{"formula": "Rb2PdC2", "sg": "P-3m1", "xc": "DFT (r2SCAN)", "mean Bader atomic volume of rubidium [Å^3]": 30.5, "mean Bader atomic volume of palladium [Å^3]": 34.3, "mean Bader atomic volume of carbon [Å^3]": 17.8}
{"formula": "BiUTe", "sg": "P4/nmm", "xc": "r2SCAN+rVV10", "mean Bader atomic volume of bismuth [Å^3]": 31.2, "mean Bader atomic volume of uranium [Å^3]": 23.6, "mean Bader atomic volume of tellurium [Å^3]": 36.9}